{"formula": "intermetallic MgScYAl", "sg": "F-43m", "xc": "DFT-LDA", "volume of the conventional unit cell [Å³]": 342.1, "number of atoms in the cell": 16}
{"formula": "cesium rubidium calcium chloride (CsRbCaCl4)", "sg": "I4mm", "xc": "r²SCAN", "volume of the conventional unit cell (14 atoms) [Å³]": 485.5}
{"formula": "intermetallic Sc2PdCu", "sg": "P4/mmm", "xc": "optB88-vdW", "volume of the conventional unit cell (4 atoms) [Å³]": 70.48}
{"formula": "magnesium mercury selenide (MgHgSe2)", "sg": "R3m", "xc": "GAM", "volume of the conventional unit cell (hexagonal axes, 12 atoms) [Å³]": 360.4, "volume per atom [Å³]": 30.03}
{"formula": "ZrHfTi2O8", "sg": "Pm", "xc": "PET-MAD-S 1.6+D3(BJ) (machine-learned potential)", "volume of the conventional unit cell [Å³]": 224.5, "number of formula units Z": 1}
{"formula": "In4PAs3", "sg": "Pmm2", "xc": "GGA-PBE", "volume of the conventional unit cell [Å³]": 230.6, "number of atoms in the cell": 8}
{"formula": "C20H28Se4", "sg": "P-1", "xc": "rVV10", "volume of the conventional unit cell (Z = 1) [Å³]": 509.9}
{"formula": "intermetallic AgCuIn4", "sg": "I422", "xc": "PET-MAD-S 1.6 (machine-learned potential)", "volume of the conventional unit cell (12 atoms) [Å³]": 251.8, "volume per atom [Å³]": 20.98}